According to r2SCAN+SOC, holes in Ca5Al2Sb6 (Pbam) (remark: The undoped crystal's own electrons and holes change the coefficient by 10 μV/K or more up to 10¹⁹ per cm³ at 600 K and up to 10²⁰ at 900 K, and the second set's often at heavier doping and lower temperature too. Those values hang on the gap, and on giving electrons and holes the same relaxation time. r2SCAN usually makes a gap too narrow. HSE06 gives these bands a gap of 0.55 eV) has a Seebeck coefficient at 300 K (doping 1e+18 per cm³) of 513 μV/K, a Seebeck coefficient at 300 K (doping 1e+19 per cm³) of 321 μV/K, a Seebeck coefficient at 300 K (doping 1e+20 per cm³) of 141 μV/K and a Seebeck coefficient at 300 K (doping 1e+21 per cm³) of 8 μV/K.
According to r2SCAN shifted to the HSE06 gap, Li2O2 (Cmce, no. 64) has an onset of direct absorption at 1 per μm of 5.82 eV, a calculated onset above band gap of 0.53 eV, an onset of direct absorption at 10 per μm of 6.19 eV, a direct absorption at 589 nm of 0.00 per μm and an efficiency of an ideal solar cell 0.5 μm thick by direct absorption of 0.0 %.
According to r2SCAN, KScO2 (P63/mmc) has a nearest neighbours (Sc–O) of 2.15 Å and a nearest neighbours (K–O) of 2.70 Å.
At the r2SCAN level, AgBa6Ir2 (P-31m, no. 162) shows an energy above hull of 34 meV/atom, a cohesive energy of 3.47 eV/atom, a density of 5.39 g/cm³ and a formation energy with spin-orbit coupling of -0.182 eV/atom.
At the r2SCAN level, Pd2AuCu (P4/mmm) shows a resistivity times mean free path, ρλ (in the basal plane) of 8.311 10⁻¹⁶ Ω m² and a resistivity times mean free path, ρλ (along c) of 12.83 10⁻¹⁶ Ω m².
At the r2SCAN level, Cu2Sr (I4_1/amd, no. 141) (remark: metallic, and in good metals electrons carry most of the heat) shows an electronic thermal conductivity by Wiedemann Franz at 300 K of 56 W/(m K), a bulk over shear modulus of 2.21, a longitudinal sound speed of 3.94 km/s, a transverse sound speed of 2.09 km/s, a mean sound speed of 2.34 km/s, a Debye temperature of 249 K and a minimum lattice thermal conductivity of 0.58 W/(m K).
According to r2SCAN, As4Ca2NiPd3 (P-4m2, no. 115) has a field gradient Vzz (Ca) of 0.60 ×10²¹ V/m², a field gradient's asymmetry (Ca) of 0.03, a quadrupole coupling size (Ca) of 0.595 MHz, a highest NQR line (Ca) of 0.128 MHz, a field gradient Vzz (Ni) of -0.29 ×10²¹ V/m² and a field gradient's asymmetry (Ni) of 0.00.
At the r2SCAN+rVV10 level, C7H8N4S (P2_1, no. 4) shows a calculated smallest direct gap of 2.946 eV.